Calculated properties

* Rb3NpSb3Se8 [R-3m]: r²SCAN+rVV10 unit cell volume (hexagonal axes, 45 atoms) 1452 Å³
* tetragonal Cs$_{16}$Ag$_7$Nd$_8$VBr$_{48}$ [I4/mmm]: HSEsol cell volume V 5755 Å³, number of formula units Z 2, volume per atom 35.97 Å³
* MnGeO$_3$ ilmenite: rigid-ion Morse (force field) unit cell volume (hexagonal axes, Z = 6) 316.0 Å³
* Ca₃CePd₄ [P4/mmm]: r²SCAN cell volume V 176.4 Å³, number of formula units Z 1, volume per atom 22.05 Å³
* orthorhombic ordered In$_{0.25}$Ga$_{0.75}$N [Pmn2$_1$]: r²SCAN conventional cell volume 197.4 Å³, number of atoms in the cell 16
* tetragonal ZrTi$_2$Pd [P4/mmm]: EAM (force field) (remark: doubtful: it relaxed to a cell whose proportions differ from the given one's by over 8%) unit cell volume 74.05 Å³, number of atoms in the cell 4, volume per atom 18.51 Å³
* monoclinic MgSnO$_2$ [P2$_1$/m]: MACE-MPA-0 (machine-learned potential) unit cell volume 132.7 Å³, number of formula units Z 2, volume per atom 16.59 Å³
* monoclinic Li$_6$Cd$_3$Tl [P2$_1$/m]: r²SCAN unit-cell volume 364.6 Å³, number of formula units Z 2, volume per atom 18.23 Å³
* Ga4Al2O9 [P-3c1]: HSE volume of the unit cell (Z = 2) 276.9 Å³
* cubic Lu$_2$O$_3$ [Ia-3]: r²SCAN+rVV10 unit cell volume (80 atoms) 1102 Å³
* orthorhombic Na$_2$SiO$_3$ [Cmc2$_1$]: vdW-DF-cx unit cell volume 314.6 Å³, number of atoms in the cell 24
* orthorhombic MgCuP [Pnma]: PET-MAD-S 1.6 (machine-learned potential) volume of the unit cell 175.9 Å³, number of formula units Z 4